Simulation summary

compound & symmetry & system & method & result & experiment \\
\hline
LaNi2P2 & I4/mmm & - & LDA & average DOS within approximately ±0.2 eV of the Fermi level 0.360 states/eV per atom & - \\
Ir3Mg3Gd2La & Amm2 & - & r2SCAN & atomic volume 21.3 Å^3/atom & - \\
melilite-type MnBa2Si2O7 & - & absolute temperature 300 K & r2SCAN+U & cubic anharmonic force as a percentage of the harmonic force at classical thermal displacements 15; 100 × τ_4ph⁻¹/τ_total⁻¹ for heat-carrying modes 7; percentage contribution of tunneling to thermal conductivity 12 & - \\
V12Ge3Si & Pmmm & - & r2SCAN & g(EF) 1.20 per eV per atom & - \\
AuRb2F & R-3m & - & SevenNet-l3i5 (machine-learned potential) & elastic tensor component C44 7.78 GPa; isotropic Poisson ratio (VRH) 0.310; longitudinal wave velocity of the polycrystalline aggregate 2.096 km s⁻¹; vt (polycrystal) 1.101 km s⁻¹; Debye temperature from elastic wave velocities 113.3 K & - \\
perovskite potassium magnesium trifluoride & Pm-3m & point defect Mg_K & HSE06 & transition level ε(0/+) measured from the VBM 7.56 eV; transition level ε(0/+) measured down from the CBM 2.05 eV; transition level ε(−/0) measured from the VBM 8.10 eV; transition level ε(−/0) measured down from the CBM 1.51 eV & - \\
Ir4FeY2Ge3 & P-4m2 & - & r2SCAN & 4s-projected electron count per Ge site in the occupied bands 1.4; Ge 4s-band center vs. EF (occupied states) -9.85 eV; 4p-projected electron count per Ge site in the occupied bands 2.9; Ge 4p-band center vs. EF (occupied states) -4.30 eV & - \\
RuBiSe & P21/c & electrons as charge carriers & HSE06+SOC & highest power factor normalised by the relaxation time at 300 K 8.7 ×10¹⁰ W/(m K² s); highest power factor normalised by the relaxation time at 600 K 27 ×10¹⁰ W/(m K² s); highest power factor normalised by the relaxation time at 900 K 45 ×10¹⁰ W/(m K² s) & - \\
Bi2I4O13 & P212121 & r2SCAN-optimized structure & G₀W₀@r2SCAN, plus r2SCAN's shift by spin-orbit coupling & computed band gap 4.64 eV & - \\
InAgRb2F6 & Fm-3m & - & HSE06 & computed band gap 3.90 eV & - \\
NiZrHf & Ima2 & - & r2SCAN & optical absorption per unit volume of a small spherical particle in water between 400 and 700 nm 16 μm²/μm³; optical absorption per unit volume of a small spherical particle in water between 700 and 1350 nm 3.8 μm²/μm³ & - \\
Cr2AgS4 & P2/m & - & r2SCAN & E_f -0.74 eV atom⁻¹ & - \\
SrSnSb & P4/nmm & - & r2SCAN+rVV10 & interband ε2 at 0.5 eV 3.9; interband ε2 at 0.75 eV 2.6; interband ε2 at 1 eV 3.8; interband ε2 at 1.25 eV 8.2; interband ε2 at 1.5 eV 13; interband ε2 at 2 eV 10 & - \\
CaCu2Sn2 & C2/m & - & r2SCAN & interband ε2 at 3 eV 18; interband ε2 at 5 eV 6.5 & - \\
Nb3B4 & Immm & - & rev-vdW-DF2 & average DOS within approximately ±0.2 eV of the Fermi level 0.296 states/eV per atom & - \\
Ti2O3 & Fddd & - & r2SCAN+U & E_f -3.07 eV atom⁻¹ & Ti2O3 (R-3c): formation enthalpy -1521.6 kJ/mol (298 K) \\